Calculated properties

compound; space group; method; remark; result
NaO₃Cl; P2₁/m; SevenNet-l3i5 (machine-learned potential); doubtful: it relaxed to a cell whose proportions differ from the given one's by over 8%; "cell volume 150.4 Å³; number of atoms in the cell 10"
BaAu₃Si; R3m; BEEF-vdW; -; unit cell volume (hexagonal axes, Z = 3) 366.4 Å³
In₄HfGeSi₂O₁₄; Cm; MACE-MPA-0+D3(BJ) (machine-learned potential); -; "cell volume V 579.9 Å³; number of atoms in the cell 44"
BeMgGe₂P₄; I-4; TM; -; "conventional cell volume 309.6 Å³; number of formula units Z 2"
Sc2YN3; P-3m1; LDA; -; "volume of the unit cell 71.29 Å³; number of formula units Z 1; volume per atom 11.88 Å³"
RbReO₄; F-43m; PBE0; -; "volume of the unit cell (Z = 4) 590.9 Å³; volume per atom 24.62 Å³"
A15 Mo3Pt; Pm-3n; r2SCAN; -; "unit cell volume (8 atoms) 124.3 Å³; volume per atom 15.53 Å³"
LiLaTe₂; R-3m; r²SCAN+D4; -; cell volume V (hexagonal axes, Z = 3) 379.8 Å³